monoclinic Mg5 Pt6 Y1 in P2/m, No. 10 by r²SCAN → elastic constant (C46) 10.6 GPa
monoclinic Br6 Fe2 Rb1 in C2, No. 5 by r2SCAN+U+rVV10 → mean Bader charge (Rb) 0.87 e, mean Bader charge (Fe) 1.30 e, mean Bader charge (Br) -0.58 e
rhombohedral As1 S1 Sc2 in R-3m, No. 166 by r²SCAN → reflectance (450 nm) 30 %, reflectance (550 nm) 28 %, reflectance (633 nm) 25 %, reflectance (650 nm) 24 %
triclinic Ag1 H2 I3 in P-1, No. 2 by r2SCAN+rVV10 → electrons per atom (filled shells, Ag 4d) 9.9, band centre from the valence band top (filled shells, Ag 4d) -2.79 eV, electrons per atom (filled shells, H 1s) 0.7, band centre from the valence band top (filled shells, H 1s) -5.04 eV, electrons per atom (filled shells, I 5p) 5.2, band centre from the valence band top (filled shells, I 5p) -1.91 eV
2H-WS2 in P63/mmc by GW (G0W0 from r2SCAN) → calculated band gap 1.56 eV; vs observed: band gap 1.35 eV (indirect, bulk)
C12H8Cl2N4Ni in Fdd2 by r2SCAN+rVV10 → site moments (Ni) 1.58 μB, site moments (Cl) 0.12 μB
trigonal O2 Se1 Sr2 Te1 Zn2 in P3m1, No. 156, electrons by r2SCAN + SOC → Seebeck coefficient at 600 K (doping 1e+18 per cm³) -419 μV/K, Seebeck coefficient at 600 K (doping 1e+19 per cm³) -229 μV/K, Seebeck coefficient at 600 K (doping 1e+20 per cm³) -79 μV/K
tetragonal Co8 Fe1 in I4/mmm, No. 139 by r²SCAN → density 8.77 g/cm³, cohesive energy 4.77 eV/atom, states at Fermi level 0.83 per eV per atom
rhombohedral Be2 Se4 Te1 Zn3 in R3m, No. 160, -2% (11-20) biaxial strain by r²SCAN → lowest optical phonon at the zone centre (negative if imaginary) 40.21 cm⁻¹
K2NiRh2O6 in C2/m by HSE06 → calculated band gap 1.23 eV
triclinic Cl6 Mn1 Rb2 Tl1 in P-1, No. 2 by r2SCAN+U+rVV10 → net moment 0.00 μB/atom
tetragonal Au1 Gd1 Se2 in P-42_1m, No. 113 by HSE06 → calculated band gap 1.10 eV
glassy SiCN (atomic ratio Si:C:N = 63:25:12, 2.254 g/cc) by r2SCAN+rVV10 (remark: a learned potential made the glass) → Young's modulus 137 GPa, mean bond length 2.035 Å, formation energy 0.0777 eV/atom, pressure -5.5 GPa
tetragonal Al2 As1 Cu1 Se2 in I-4m2, No. 119 by r²SCAN → refractive indices for light polarised (across c) 2.695, refractive indices for light polarised (along c) 2.743
hexagonal In3 Ni1 Pt2 Sc3 in P-62m, No. 189 by r²SCAN → resistivity at 300 K (a) 64 μΩ cm, resistivity at 300 K (c) 21 μΩ cm
Tl3Tm2BiTe6 in C2/m by r2SCAN+rVV10 → nearest neighbours (Tm–Te) 3.05 Å, nearest neighbours (Bi–Te) 3.13 Å, nearest neighbours (Tl–Te) 3.37 Å
Ca2LaBiO6 in C2/m by GGA-PBEsol → volume 15.0 Å³/atom
hexagonal Fe3 Ge1 Nb2 in P6_3/mmc, No. 194, double counting: fixed, bands: r2scan, kelvin: 600 by r2SCAN+DMFT at 600 K with a fixed double counting, paramagnetic → paramagnet's gap by DMFT 0.0 eV, paramagnet's largest lasting local moment along one axis by DMFT 1.02 μB, largest instantaneous local moment along one axis by DMFT 2.00 μB
cubic Hf2 Nb1 Pt1 in Fm-3m, No. 225 by WC → volume 18.0 Å³/atom
tetragonal Se1 Te1 Zn2 in I-42d, No. 122, holes by r2SCAN + SOC → Seebeck coefficient at 300 K (doping 1e+18 per cm³) 461 μV/K, Seebeck coefficient at 300 K (doping 1e+19 per cm³) 274 μV/K, Seebeck coefficient at 300 K (doping 1e+20 per cm³) 120 μV/K, Seebeck coefficient at 300 K (doping 1e+21 per cm³) 37 μV/K
α-PbO2 in Pbcn, No. 60, point defect Al_Pb, Δμ from equilibrium with the host's decomposition products by r2SCAN with HSE06 band edges → formation energy with Fermi level at valence band top (charge +3) -1.50 eV
Si (100) [Fd-3m] on Ba2ZrS4 (001) [I4/mmm] by r2SCAN+rVV10 → work of separation 0.905 J/m², shortest distance across 2.18 Å, interface dipole 1.74 eV
AlSb2O6 in P321 by r²SCAN → interband ε2 (0.5 eV) 11, interband ε2 (0.75 eV) 1.8, interband ε2 (1 eV) 0.28, interband ε2 (1.25 eV) 0.08, interband ε2 (1.5 eV) 0.04, interband ε2 (2 eV) 0.46
monoclinic Bi1 In2 La1 Se4 in P2/m, No. 10, ε_biax = +2.4% in the (010) plane, all other strains zero by r²SCAN → calculated smallest direct gap 0.997 eV